## monoclinic BiCuS3Sr (P21/m, No. 11)
DFT-r2SCAN results
mean Sr Bader volume: 18.9 Å³
mean Bi Bader volume: 21.3 Å³
mean Cu Bader volume: 13.0 Å³
mean S Bader volume: 29.1 Å³

## hexagonal Pb3SZr5 (P63/mcm, No. 193)
DFT-r2SCAN results
mean Zr Bader volume: 16.9 Å³
mean Pb Bader volume: 30.5 Å³
mean S Bader volume: 20.1 Å³

## Ni5Te (P-62m)
DFT-r2SCAN results
mean Ni Bader volume: 10.9 Å³
mean Te Bader volume: 16.9 Å³

## C12H18N4NiO3 (P-1)
r2SCAN+rVV10 results
mean N Bader volume: 11.5 Å³
mean H Bader volume: 5.5 Å³
mean Ni Bader volume: 12.0 Å³
mean C Bader volume: 7.6 Å³
mean O Bader volume: 17.9 Å³

## cubic FeGa3Y (Pm-3m, No. 221)
DFT-r2SCAN results
mean Y Bader volume: 15.1 Å³
mean Fe Bader volume: 14.8 Å³
mean Ga Bader volume: 18.8 Å³

## tetragonal In6Si4Y11 (I4/mmm, No. 139)
DFT-r2SCAN results
mean Y Bader volume: 17.7 Å³
mean In Bader volume: 33.7 Å³
mean Si Bader volume: 34.7 Å³

## Fe5SiC (Cmc21)
DFT-r2SCAN results
mean Fe Bader volume: 10.4 Å³
mean Si Bader volume: 12.8 Å³
mean C Bader volume: 8.8 Å³

## orthorhombic Co5ScZn7 (Imm2, No. 44)
DFT-r2SCAN results
mean Sc Bader volume: 11.4 Å³
mean Co Bader volume: 13.0 Å³
mean Zn Bader volume: 13.9 Å³

## monoclinic La3PdSi3 (C2/m, No. 12)
DFT-r2SCAN results
mean La Bader volume: 24.1 Å³
mean Pd Bader volume: 23.8 Å³
mean Si Bader volume: 25.1 Å³

## tetragonal CrMo4Nb3 (P4/mmm, No. 123)
DFT-r2SCAN results
mean Nb Bader volume: 14.8 Å³
mean Mo Bader volume: 17.7 Å³
mean Cr Bader volume: 12.3 Å³

## trigonal AuBi2Rh (P-3m1, No. 164)
DFT-r2SCAN results
mean Rh Bader volume: 19.2 Å³
mean Au Bader volume: 24.1 Å³
mean Bi Bader volume: 25.3 Å³

## PrNiGe (Pnma)
DFT-r2SCAN results
mean Pr Bader volume: 20.1 Å³
mean Ni Bader volume: 16.5 Å³
mean Ge Bader volume: 21.6 Å³